{"compound": "trigonal Ga2SeS", "space_group": "P3m1, No. 156", "system": "P3m1 order with 17% unlike pairs", "method": "PET-OMat-S+D3(BJ) (machine-learned potential)", "average volume per atom [A^3/atom]": 22.9}
{"compound": "tetragonal GeSiC2", "space_group": "P-4m2, No. 115", "method": "GGA-PBE", "conduction-band effective mass [m0]": 0.31}
{"compound": "2H-WSSe", "space_group": "P6_3mc, No. 186", "system": "free-standing 2D crystal, 1 layer", "method": "r2SCAN+D3(BJ)", "cleavage energy [J/m^2]": 0.48}
{"compound": "2H-SnS2", "space_group": "P-3m1, No. 164", "system": "at 1 GPa", "method": "r2SCAN+D3(BJ)", "average volume per atom [A^3/atom]": 22.2}
{"compound": "monoclinic FeCrO4H2", "space_group": "P2_1, No. 4", "method": "r2SCAN+U", "site magnetic moment (max.) [Bohr magnetons]": 3.92, "magnetisation μ_0M [T]": 0.00, "ferromagnetic stabilization energy relative to the lowest competing magnetic order [meV per magnetic atom]": -107}
{"compound": "LiMn2O2(PO4)", "space_group": "P-1", "method": "r2SCAN+U", "calculated minimum direct energy gap [eV]": 1.92}
{"compound": "monoclinic Mg5S3Cl4", "space_group": "C2/m, No. 12", "system": "no spin", "method": "r2SCAN meta-GGA", "heat of formation [eV/atom]": -1.89}
{"compound": "monoclinic BAsO3", "space_group": "Cc, No. 9", "method": "DD-RSH-CAM with spin-orbit coupling", "calculated energy gap [eV]": 7.96}
{"compound": "hexagonal Nb2Tb3B10", "space_group": "P6/mmm, No. 191", "method": "GGA-PBE", "average volume per atom [A^3/atom]": 10.8}
{"compound": "triclinic MoV4O13", "space_group": "P1, No. 1", "system": "no spin", "method": "r2SCAN meta-GGA", "average volume per atom [A^3/atom]": 13.0}
{"compound": "tetragonal GaInZnSe4", "space_group": "I-4, No. 82", "method": "GGA-PBEsol", "heat of formation [eV/atom]": -0.59}
{"compound": "Rb2SmSc2SbO8", "space_group": "P-1", "method": "r2SCAN+rVV10", "average volume per atom [A^3/atom]": 17.4}